r2SCAN meta-GGA predicts that Cd1 Rh1 (No. 221) has a total magnetic moment per atom of 0.00 μB/atom.
r2SCAN meta-GGA predicts that Co4 Mg1 Sc1 (No. 216) has a total magnetic moment per atom of 0.94 μB/atom.
r²SCAN+rVV10 predicts that LiGaTe2 (lithium gallium telluride) (No. 115) has a total magnetic moment per atom of 0.00 μB/atom.
r2SCAN meta-GGA gives Ir3 Pu5 (No. 140) a total magnetic moment per atom of 0.00 μB/atom.
r2SCAN meta-GGA predicts that chalcopyrite lithium indium telluride (No. 122) has a total magnetic moment per atom of 0.00 μB/atom.
r2SCAN meta-GGA gives Cu1 Mn3 Ti4 (No. 123) a total magnetic moment per atom of 0.24 μB/atom.
r²SCAN+rVV10 predicts that Ag2 Cs2 Pa1 Se4 (No. 12) has a total magnetic moment per atom of 0.00 μB/atom.
r2SCAN meta-GGA predicts that C2 Ca1 Fe1 (No. 9) has a total magnetic moment per atom of 0.00 μB/atom.
r2SCAN meta-GGA predicts that Li1 Mo1 N2 (No. 194) (remark: the magnetic order is undecided) has a total magnetic moment per atom of 0.07 μB/atom.
r²SCAN+rVV10 gives ordered Mg0.5Zn0.5Se (No. 115) a total magnetic moment per atom of 0.00 μB/atom.
PBE0 predicts that Ba8Sr23MgO32 (Pmmm) has a total magnetic moment per atom of 0.00 μB/atom.
r²SCAN+U+rVV10 predicts that Cu1 Mo2 O7 (No. 13) has a total magnetic moment per atom of 0.00 μB/atom.
r²SCAN+rVV10 gives Pb2S (Pmma) a total magnetic moment per atom of 0.00 μB/atom.
r2SCAN meta-GGA predicts that Ra2SrNpO6 (P21/c) has a total magnetic moment per atom of 0.00 μB/atom.
r2SCAN meta-GGA predicts that S4 Y5 (No. 166) has a total magnetic moment per atom of 0.09 μB/atom.
r2SCAN meta-GGA gives LiAsO3 (lithium metaarsenate) (No. 15) a total magnetic moment per atom of 0.00 μB/atom.